First-principles data

With r²SCAN+U+rVV10, we obtain for Rb3MnBr5 (I4/mcm) a theoretical band-gap energy of 4.24 eV.
With DFT (PBEsol), we obtain for HfGe (No. 194) a V/N of 19.3 Å3/atom.
With r2SCAN meta-GGA, we obtain for Pd$_{4}$AuGaP (No. 123) a modulus of rigidity of 46.2 GPa, an elastic modulus (E) of 127 GPa, a Poisson's ratio σ of 0.38, a ρ$_{calc}$ of 11.3 g/cm3, a bulk modulus of 170 GPa and an A$_{U}$ of 0.67.
Calculations on Ti$_{8}$TaBi$_{2}$ (No. 12) with r2SCAN meta-GGA (remark: metallic, and in good metals electrons carry most of the heat) yield a B/G of 2.05, a P-wave velocity V$_{P}$ of 4.80 km/s, a shear wave velocity of 2.61 km/s, a Debye-averaged speed of sound of 2.92 km/s, a characteristic Debye temperature Θ of 328 K and a theoretical minimum κ$_{L}$ of 0.80 W/m-K.
Calculations on a neutral vacant selenium site (3-fold site) in Ba$_{2}$Ag$_{2}$Se$_{3}$ (No. 2) (28-atom cell, from the pure elements) with r2SCAN meta-GGA yield an energy of formation of 3.22 eV.
Calculations on YbC$_{6}$ (No. 194) with r2SCAN meta-GGA yield an avg. Bader vol. (Yb) of 19.0 Å^3 and an avg. Bader vol. (C) of 8.7 Å^3.
With r2SCAN meta-GGA, we obtain for Y3Au2Ga7 (Cmmm) a L* (CIELAB colour) of 81, an a* coordinate in CIELAB color space of -1, a b* value of 2 and a C*$_{ab}$ of 2.
Calculations on a sulfur-for-aluminum substitution in a-Al$_{0.25}$Hf$_{0.125}$O$_{0.625}$ (mean over sites) with HSE06 hybrid DFT (remark: this method failed its lab check; a learned potential made the glass) yield a defect U_eff, charge state +2 of -3.00 eV and a defect U_eff, charge state +1 of 2.86 eV.
Calculations on CaMg3Se4 (Cm) (-3.6% uniaxial strain along [010]) with DFT (PBEsol) yield a static k value of 7.3.
Calculations on Na$_{2}$ZnRh$_{2}$O$_{6}$ (No. 12) with r2SCAN meta-GGA yield an electron effective mass along the b axis of 4.0 m0, a m$_{e}$* (3° from [100]) of 5.4 m0 and an electron effective mass along a direction 3° from the reciprocal axis c* of 7.0 m0.
Calculations on H$_{2}$HgF$_{4}$ (No. 12) with GW (G0W0 from HSE06) yield a theoretical min. direct gap of 6.928 eV.
With HSE06 hybrid DFT, we obtain for FeGaRuO6 (P-31c) a max. abs. magnetic moment per Fe atom (within atomic spheres) of 4.05 Bohr magnetons and a max. abs. magnetic moment per Ru atom (within atomic spheres) of 1.16 Bohr magnetons.